Calculated properties

crystal  symmetry  system  functional  lattice thermal conductivity (κl) along [100] [W/m·K]  κ_lat (b axis) [W/m·K]  lattice thermal conductivity along [001] [W/m·K]
ScSeS  C2/m  T = 600 K  r2SCAN meta-GGA  1.1  3.9  4.5